{"formula": "NiCo2Ir", "sg": "I4/mmm, No. 139", "xc": "vdW-DF-C09", "DOS near E_F (about ±0.2 eV) [states/eV per atom]": 1.457, "Fermi velocity averaged over the Fermi surface [10⁵ m/s]": 2.765}
{"formula": "VPt7", "sg": "I4/mmm", "case": "(100) surface, 9.7 Å film", "xc": "MS1", "DOS near E_F (about ±0.2 eV) [states/eV per atom]": 1.034, "spin polarisation near the Fermi level [%]": 6.63, "largest single-site spin moment (m_max) [μ_B]": 1.524}
{"formula": "Ni2CaSiAs", "sg": "I4mm, No. 107", "xc": "TM", "DOS near E_F (about ±0.2 eV) [states/eV per atom]": 0.644}
{"formula": "BiInCu", "sg": "P63mc, No. 186", "case": "fixed AuInBi cell", "xc": "HSE", "DOS near E_F (about ±0.2 eV) [states/eV per atom]": 0.426}
{"formula": "InAu3Sc4", "sg": "R-3m, No. 166", "case": "(10-10) biaxial strain, ε = -2%", "xc": "GGA-PBEsol", "DOS near E_F (about ±0.2 eV) [states/eV per atom]": 0.825, "E(ε) − E(0) [meV per atom]": 7.991, "avg. in-plane stress (+ = tension) [GPa]": -3.200}
{"formula": "Ru2TiHf", "sg": "Fm-3m, No. 225", "case": "(001) in-plane biaxial strain of +2.4%, no out-of-plane cell relaxation", "xc": "GGA-PBEsol", "DOS near E_F (about ±0.2 eV) [states/eV per atom]": 0.227, "E(ε) − E(0) [meV per atom]": 28.07, "avg. in-plane stress (+ = tension) [GPa]": 11.59}
{"formula": "Al2In2PSb3", "sg": "R3m, No. 160", "xc": "AM05", "DOS near E_F (about ±0.2 eV) [states/eV per atom]": 0.049}
{"formula": "Ti3C", "sg": "Immm", "xc": "r²SCAN", "DOS near E_F (about ±0.2 eV) [states/eV per atom]": 0.865, "Fermi velocity averaged over the Fermi surface [10⁵ m/s]": 2.513, "intraband plasma frequency ω_p (isotropic average) [eV]": 3.491, "mean ρ_0 × λ over crystal directions [10⁻¹⁶ Ω m²]": 11.60}
{"formula": "Nb5Sn", "sg": "Cmmm", "xc": "GGA-PBEsol", "DOS near E_F (about ±0.2 eV) [states/eV per atom]": 0.868, "Hill-averaged shear modulus G_H [GPa]": 53.38, "isotropic Young's modulus in the Voigt–Reuss–Hill (VRH) scheme [GPa]": 145.3, "Poisson's ratio (Voigt–Reuss–Hill average)": 0.362, "longitudinal sound velocity v_l (polycrystalline) [km s⁻¹]": 5.242, "isotropic aggregate V_S [km s⁻¹]": 2.441}
{"formula": "Ga2CuPt4La", "sg": "C2/m, No. 12", "case": "(001) biaxial strain, ε = +0.75%", "xc": "BLYP", "DOS near E_F (about ±0.2 eV) [states/eV per atom]": 0.416}
{"formula": "Al3Cu2Pd", "sg": "P4/mmm, No. 123", "case": "(001) biaxial strain, ε = -0.8%", "xc": "r²SCAN", "DOS near E_F (about ±0.2 eV) [states/eV per atom]": 0.208, "avg. in-plane stress (+ = tension) [GPa]": -0.285}
{"formula": "Pt3YP", "sg": "P4mm, No. 99", "xc": "HSEsol", "DOS near E_F (about ±0.2 eV) [states/eV per atom]": 0.317, "Hill-averaged shear modulus G_H [GPa]": 85.45, "isotropic Young's modulus in the Voigt–Reuss–Hill (VRH) scheme [GPa]": 224.2, "elastic modulus C11 [GPa]": 281.9, "elastic modulus C12 [GPa]": 158.3, "elastic modulus C13 [GPa]": 138.5}
{"formula": "Al2Ir3Ta", "sg": "P4/mmm, No. 123", "case": "at 5 GPa", "xc": "GGA-PBEsol", "DOS near E_F (about ±0.2 eV) [states/eV per atom]": 0.259, "Hill-averaged shear modulus G_H [GPa]": 153.7, "isotropic Young's modulus in the Voigt–Reuss–Hill (VRH) scheme [GPa]": 391.7, "elastic modulus C11 [GPa]": 511.8, "elastic modulus C12 [GPa]": 157.8, "elastic modulus C13 [GPa]": 204.5}
{"formula": "Hf2SiGe3", "sg": "C2, No. 5", "xc": "r²SCAN", "DOS near E_F (about ±0.2 eV) [states/eV per atom]": 0.300}
{"formula": "V3S2", "sg": "I4/mmm, No. 139", "xc": "LDA", "DOS near E_F (about ±0.2 eV) [states/eV per atom]": 0.699}
{"formula": "ZrIrP", "sg": "P-62m", "xc": "WC", "DOS near E_F (about ±0.2 eV) [states/eV per atom]": 0.696}